tetragonal Pb1 Se2 Sr1 (P4/mmm, No. 123) by PET-OMat-S (machine-learned potential) → conventional cell volume 122.6 Å³, number of atoms in the cell 4
orthorhombic Br4 K1 Sc1 (Pmmn, No. 59) by r²SCAN → conventional cell volume 405.5 Å³, number of formula units Z 2
orthorhombic Co3 Fe1 Ni2 (Pmm2, No. 25) by GGA-PBE → conventional cell volume 132.2 Å³, number of atoms in the cell 12, volume per atom 11.02 Å³
Ce3Te4 (I-43d) by LDA → conventional cell volume (28 atoms) 797.2 Å³
ScGa3N4 (P-6m2) by PET-OMat-S (machine-learned potential) → conventional cell volume 95.95 Å³, number of formula units Z 1, volume per atom 11.99 Å³
tetragonal Ag5 Au1 In2 (I4/mmm, No. 139) by r²SCAN+SOC → conventional cell volume 292.7 Å³, number of formula units Z 2, volume per atom 18.29 Å³
tetragonal Ag2 Al1 (I4/mmm, No. 139) by vdW-DF3-opt2 → conventional cell volume (6 atoms) 98.74 Å³
tetragonal O6 Sn1 Sr2 Ti1 (P4/mmm, No. 123) by rigid-ion Morse (force field) → conventional cell volume 127.5 Å³, number of atoms in the cell 10